Calculated properties

| compound | space group | system | functional | remark | result | lab value |
|---|---|---|---|---|---|---|
| monoclinic MgTcCl₆ | C2/m | - | r2SCAN+rVV10 | - | in-plane conduction-band effective mass 1.2 m₀; electron DOS mass mde 2.7 m₀; effective conduction band density of states (300 K) 1.1e+20 cm^-3; energy separation to the next conduction band of the same spin 0.34 eV; effective hole mass 1.9 m₀; in-plane hole mass 1.2 m₀ | - |
| rhombohedral RbNaIn₂Br₆ | R3 | - | r2SCAN+rVV10 | - | energy above the ground-state hull 64 meV/atom; cohesive energy (E_coh) 2.89 eV/atom; calculated density 3.96 g/cm3 | - |
| monoclinic GdNbO₄ | P2/c | - | r2SCAN meta-GGA | - | energy above the ground-state hull 0.0 meV/atom; cohesive energy (E_coh) 7.05 eV/atom; calculated density 6.90 g/cm3 | - |
| triclinic Hf₃ZrO₈ | P-1 | Hf interstitial | DD-RSH-CAM | - | (0/1+) defect level above the top of the valence band 5.48 eV; (0/1+) defect level below the bottom of the conduction band 1.10 eV; (1−/0) defect level above the top of the valence band 5.71 eV; (1−/0) defect level below the bottom of the conduction band 0.87 eV; (2−/1−) defect level above the top of the valence band 5.94 eV; (2−/1−) defect level below the bottom of the conduction band 0.64 eV | - |
| hexagonal Er | P6₃/mmc | - | HSE06+D3 | - | a-axis length 3.504 Å; c-axis length 5.605 Å | a = 3.56, c = 5.59 Å (hcp, 298 K) |
| Ce3TiSb5 | P63/mcm | - | r2SCAN+rVV10 | - | Drude plasma energy ħΩ_p 2.76 eV; rms Fermi velocity ⟨v_F²⟩^(1/2) 3.61 ×10⁵ m/s; ρλ 29.4 ×10⁻¹⁶ Ω m²; smallest principal plasma frequency 1.73 eV; maximum plasma energy ħω_p 4.11 eV; product of bulk resistivity and mean free path (ρ0λ) along the optimal axis 15.3 ×10⁻¹⁶ Ω m² | - |
| alpha-AlAsO₄ | - | F replacing O, Wyckoff position 6c at (0.11, 0.7, 0.28), growth conditions giving the defect its lowest formation energy | r2SCAN with HSE06 band edges | - | formation energy with the Fermi level at midgap 1.71 eV | - |
| LaAs5 | P21/m | - | r2SCAN meta-GGA | - | effective mass of electrons along the crystallographic b axis 0.34 m₀; electron effective mass in a direction tilted 10 degrees from the perpendicular to the ab plane 0.36 m₀; electron effective mass at 10° from the a axis 3.6 m₀ | - |
| MoSSe | P21/m | on the lattice of SnSSe | rVV10 | - | density of electronic states g(E) within roughly 0.2 eV on either side of the Fermi level 0.448 states/eV per atom; spin polarization P close to the Fermi level 4.93 %; max. atomic spin moment ms 1.618 μ_B | - |
| Na8As2Te | Immm | - | r2SCAN + spin-orbit coupling | - | r²SCAN energy gap with spin-orbit interaction 0.89 eV | - |
| RhCuGa6 | Cmmm | - | r2SCAN meta-GGA | - | (ρλ)_max (worst transport axis) 16.6 ×10⁻¹⁶ Ω m² | - |
| rhombohedral Li₂Ga₃SbO₈ | R-3m | - | r2SCAN meta-GGA | - | average QTAIM atomic volume of Li 3.2 Å^3; average QTAIM atomic volume of Ga 7.1 Å^3; average QTAIM atomic volume of Sb 8.9 Å^3; average QTAIM atomic volume of O 13.9 Å^3 | - |
| BaSrAuP | F-43m | - | HSE06 hybrid DFT | - | electronic contribution to the dielectric constant 14.9; refractive index n 3.86; birefringence Δn 0.000; reflectivity below the band gap 0.347; αe 22.0 Å³ per formula unit | - |
| Sr2Pt2Ag | Immm | - | r2SCAN meta-GGA | - | K0 75 GPa | - |
| YCr6P4 | P-6m2 | - | r2SCAN meta-GGA | - | mean atoms-in-molecules (AIM) charge on Y 1.72 e; mean atoms-in-molecules (AIM) charge on Cr 0.73 e; mean atoms-in-molecules (AIM) charge on P -1.52 e | - |
| amorphous C60Si40 at 2.815 g/cm³ | - | - | r2SCAN+rVV10 | a learned potential made the glass | vibrational specific heat (harmonic, T = 100 K) 0.151 J/(g K); vibrational specific heat (harmonic, T = 150 K) 0.322 J/(g K); vibrational specific heat (harmonic, T = 200 K) 0.489 J/(g K); vibrational specific heat (harmonic, T = 250 K) 0.636 J/(g K); vibrational specific heat (harmonic, T = 300 K) 0.759 J/(g K); vibrational specific heat (harmonic, T = 400 K) 0.938 J/(g K) | - |